[r²SCAN] Ta5Mn4P4 (space group I4/m): energy above hull = 21 meV/atom, cohesive energy = 5.81 eV/atom, states at Fermi level = 0.49 per eV per atom, unenhanced Sommerfeld coefficient = 15.1 mJ/(mol K²), density = 11.76 g/cm³, formation energy with spin-orbit coupling = -0.714 eV/atom
[r²SCAN] Zr4AuC2As (space group P-6m2): energy above hull = 69 meV/atom, cohesive energy = 6.48 eV/atom, states at Fermi level = 0.46 per eV per atom, unenhanced Sommerfeld coefficient = 8.56 mJ/(mol K²), density = 8.19 g/cm³, formation energy with spin-orbit coupling = -0.955 eV/atom
[r²SCAN] Ca3Ni2Ge8 (calcium nickel germanide) (space group Cmmm): energy above hull = 76 meV/atom, cohesive energy = 3.99 eV/atom, states at Fermi level = 0.31 per eV per atom, unenhanced Sommerfeld coefficient = 9.5 mJ/(mol K²), density = 5.40 g/cm³
[r²SCAN] Zr2Pd4Zn3 (space group C2/m): energy above hull = 27 meV/atom, cohesive energy = 4.20 eV/atom, states at Fermi level = 0.35 per eV per atom, unenhanced Sommerfeld coefficient = 7.38 mJ/(mol K²), density = 9.36 g/cm³